DFT results

ZnCoF5 (C2/c)
functional: r2SCAN+U
net moment: 0.00 μB per formula unit